DFT results

| Crystal | Symmetry | Method | Bandgap (r2SCAN, SOC not included) [eV] |
|---|---|---|---|
| C14H23NOSi | P-1 | DFT (r2SCAN) | 5.45 |
| LiCl5 (lithium chloride) | Cm, monoclinic | DFT (r2SCAN) | 2.27 |
| platinum diphosphide (PtP2) | Pnnm, orthorhombic | DFT (r2SCAN) | 0.17 |
| CaTi3O7 (calcium titanium oxide) | Pnma, orthorhombic | DFT (r2SCAN) | 3.32 |
| ordered TlBr0.2Cl0.8 | R-3m, rhombohedral | DFT (r2SCAN) | 2.51 |
| Ca2MgAs2 (calcium magnesium arsenide) | Cmc21, orthorhombic | DFT (r2SCAN) | 1.62 |
| Ba5OSb2Se | P4/mmm, tetragonal | DFT (r2SCAN) | 0.90 |
| Cs3K2TlBr6 | C2/m | DFT (r2SCAN) | 4.15 |
| C12H16S2 | Pc, monoclinic | DFT (r2SCAN) | 3.70 |
| NaCa2C3H | P4/mbm, tetragonal | DFT (r2SCAN) | 1.59 |
| LiZn2GaSe4 (lithium zinc gallium selenide) | I-42m, tetragonal | DFT (r2SCAN) | 2.23 |
| RbLuSe4 (rubidium lutetium selenide) | P4/nbm, tetragonal | DFT (r2SCAN) | 0.65 |
| LiBiO2 (lithium bismuth oxide) | Ibam, orthorhombic | DFT (r2SCAN) | 2.59 |
| FrHS3 | P21, monoclinic | DFT (r2SCAN) | 2.01 |